We ran r2SCAN on AlN(0001) contacted by GdB2 and found that its interfacial energy γ is 1.65 J/m².
When Rb2CuBr4 [#123] is calculated with r2SCAN+rVV10, the computed minimum direct band gap is 1.02 eV.
When YRuIn3 [#221] is calculated with r2SCAN, the single-crystal elastic constant C11 is 135 GPa, the single-crystal elastic constant C12 is 81.2 GPa and the single-crystal elastic constant C44 is 68.4 GPa.
We ran r2SCAN on BaZn2V2O8 [#147] and found that its ΔE_hull is 1 meV/atom, its cohesive energy (E_coh) is 5.34 eV atom⁻¹ and its crystal density is 3.80 g/cm3.
When NbIrZn [Cmcm] is calculated with r2SCAN, the optical dielectric constant (real part, 633 nm) is 4.5 and the imaginary relative permittivity (2nk) at 633 nm is 23.
When Ba2PdAl2 [#166] is calculated with r2SCAN, the Pd–Al nearest-neighbor distance is 2.58 Å and the Ba–Al nearest-neighbor distance is 3.49 Å.
When Mn3FeS4 [#215] is calculated with r2SCAN, the band-gap shift per unit pressure is -21.6 meV/GPa, the computed dE_g/d ln V is 0.62 eV, the computed volume deformation potential of the minimum direct band gap is 0.12 eV, the d ln M/d ln V is 0.27 and the bulk modulus is 28.5 GPa.
We ran r2SCAN+rVV10 on PbPtS3 [#62] and found that its total magnetic moment per atom is 0.00 μB per atom.
We ran rVV10 on InAlCl6 [C2] (-0.5% biaxial strain in the (001) plane) and found that its mean atomic volume is 24.5 Å³ per atom.
We ran r2SCAN with HSE06 band edges on hydrogen at an interstitial site in BaMgF4 [#36] (in the growth that favours it most) and found that its defect formation energy ΔHD,q (q = +1, EF = EV) is -3.66 eV, its defect formation energy ΔHD,q (q = 0, EF = EV) is 3.27 eV and its defect formation energy ΔHD,q (q = -1, EF = EV) is 9.22 eV.
When ZnInPS [R3m] is calculated with r2SCAN, the electron effective mass for density of states calculations is 0.15 m_e, the effective conduction band density of states (300 K) is 1.5e+18 cm^-3, the energy offset of the second conduction band from the first is 1.19 eV, the hole eff. mass is 0.48 m_e, the DOS effective mass m*_DOS (holes) is 1.2 m_e and the effective valence band density of states (300 K) is 3.2e+19 cm^-3.
We ran r2SCAN on Sc6PSe2S3 [C2/m] and found that its electron occupation of the 3d subshell per scandium atom is 1.9, its barycentre of the filled part of the Sc 3d band referenced to the Fermi energy is -3.44 eV, its electron occupation of the 3p subshell per phosphorus atom is 4.0, its barycentre of the filled part of the P 3p band referenced to the Fermi energy is -3.78 eV, its electron occupation of the 4p subshell per selenium atom is 4.8 and its barycentre of the filled part of the Se 4p band referenced to the Fermi energy is -4.93 eV.
When pyrochlore Nd2Pt2O7 (at 600 K) is calculated with r2SCAN, the κL is 6.7 W/(m·K), the isotope-pure lattice thermal conductivity (LTC) is 6.7 W/(m·K), the lattice contribution to the thermal conductivity with 100 nm grains is 3.9 W/(m·K), the lattice component of thermal diffusivity is 2.2 mm²/s, the isochoric heat capacity per unit volume is 2.98 MJ/(m³ K) and the anharmonic linewidth/frequency (heat-capacity-weighted, %) is 3.0.
When α-VO(TeO3) [P21/c] (at 300 K) is calculated with r2SCAN+U, the cubic anharmonic force as a percentage of the harmonic force at classical thermal displacements is 14, the percent of heat-carrying phonon scattering due to four-phonon processes is 4 and the off-diagonal contribution to lattice thermal conductivity in percent is 5.
When diamond(110) contacted by Ti2Ga3 is calculated with r2SCAN, the interfacial energy γ is 3.71 J/m².
When Sr2RhPdSn4 [#38] is calculated with r2SCAN, the ρλ along the worst axis is 23.5 ×10⁻¹⁶ Ω m².
We ran r2SCAN on LaMg2Pt4Al [#166] and found that its optical dielectric constant (real part, 633 nm) is -14 and its imaginary relative permittivity (2nk) at 633 nm is 19.
When Ti2MnCoIr2Ga2 [P-4m2] is calculated with r2SCAN, the mean ε2 over 800–2500 nm (interband only, no Drude term) is 25.
We ran r2SCAN+rVV10 on PtO2(100) covered by rhombohedral BaTiO3(11-20) and found that its interface separation energy is 1.84 J/m², its minimum atom–atom distance between film and substrate is 1.98 Å and its interfacial dipole is -1.91 eV.
We ran r2SCAN on RhPt7Cu4 [#164] and found that its mean atomic volume is 14.1 Å³ per atom.
We ran phonons at Γ and the response to a field (r2SCAN) on β-AgGaO2 and found that its static dielectric constant εs (AMSET input) is 10.4 and its effective polar phonon energy is 45 meV.
When Li2TlBi3S6 [#12] is calculated with HSE06, the computed minimum direct band gap is 0.85 eV, the computed Eg (with SOC) is 0.35 eV and the computed lowest direct bandgap including spin-orbit interaction is 0.35 eV.
We ran r2SCAN+rVV10 on CuGaTe2 [#160] and found that its Cu–Te nearest-neighbor distance is 2.53 Å and its Ga–Te nearest-neighbor distance is 2.55 Å.
We ran HSE06 on GaAl2B2N5 [#8] (+3.6% shear strain between [001] and [010]) and found that its computed energy band gap is 4.25 eV.
When CaMnIrO4 [#10] is calculated with PBEsol+DMFT, the largest screened d-shell local moment in the paramagnetic phase is 3.916 μB and the max. d-shell μ_inst is 3.985 μB.
When K2TiBr4Cl2 [#12] is calculated with HSE06, the computed minimum direct band gap is 2.67 eV and the computed Eg (with SOC) is 2.60 eV.
We ran r2SCAN+rVV10 on CeOBr [P4/nmm] and found that its VBM offset between the two spin channels is 3.00 eV and its energy separation between the spin-up and spin-down conduction band minima is 0.53 eV.
We ran mBEEF on GeSeS [#127] and found that its mean density of states in a window of roughly ±0.4 eV centred on EF is 0.067 states/eV per atom.
We ran r2SCAN on Ca4ZnIn3 [P4/mmm] and found that its color coordinate L* is 80, its a* value is 4, its b* value is -1 and its CIE 1976 a,b chroma is 4.
When NiCoSe2 [#115] is calculated with r2SCAN+rVV10, the crystal density is 6.24 g/cm3.
When LaMg2VN4 [#31] is calculated with r2SCAN, the average La Bader charge is 1.89 e, the average Mg Bader charge is 1.69 e, the average V Bader charge is 1.96 e and the average N Bader charge is -1.81 e.
We ran r2SCAN on InBiO4 [#15] and found that its lowest optical phonon frequency at Γ (imaginary shown as negative) is 92.22 cm^-1.